DFT results

V2O3F3 (space group No. 1) by r2SCAN+U -> CBM effective mass 5.60 mₑ
Li6Rh2O7 (space group No. 2) by r2SCAN -> average Bader volume of Li 3.1 Å^3, average Bader volume of Rh 10.8 Å^3, average Bader volume of O 14.3 Å^3
RbKZn2Sb2 (space group No. 164) by r2SCAN+rVV10 -> CBM effective mass 0.10 mₑ
Pd3PtB2 (space group No. 6) by r2SCAN (remark: metallic, and in good metals electrons carry most of the heat) -> Pugh ratio (K/G) 4.24, longitudinal sound velocity 4.70 km s⁻¹, shear sound velocity 1.99 km s⁻¹, average sound speed v_avg 2.25 km s⁻¹, ΘD 287 K, glass limit of κ_lat 0.88 W/m-K
quartz (silica) (space group No. 154), H interstitial defect adjacent to a F interstitial defect by r2SCAN -> (+/0) defect level above the top of the valence band -0.37 eV, (0/2-) defect level above the top of the valence band 5.58 eV
C3H3O3N2Br (space group No. 11) by r2SCAN+rVV10 shifted to the HSE06 gap -> lowest photon energy with direct absorption coefficient α_dir ≥ 1 μm⁻¹ 4.36 eV, calculated onset energy in excess of the band gap Eg 0.23 eV, lowest photon energy with direct absorption coefficient α_dir ≥ 10 μm⁻¹ 4.54 eV, absorption coefficient at 589 nm from direct transitions 0.00 per μm, ideal solar cell efficiency for a 0.5 μm thick absorber with direct absorption only 0.0 %
film of Rh(111) on Al2O3(100) (β-gallia type) by r2SCAN+rVV10 with HSE06 band edges -> n-type Schottky barrier height 3.08 eV
KCr5Te8 (space group C2/m) by r2SCAN+rVV10 -> unscreened plasma frequency 0.94 eV, rms band velocity at the Fermi level 1.86 ×10⁵ m/s, product of resistivity and mean free path 114 ×10⁻¹⁶ Ω m², min. plasma freq. 0.68 eV, max. plasma freq. 1.12 eV, ρ0λ along the best axis 86.8 ×10⁻¹⁶ Ω m²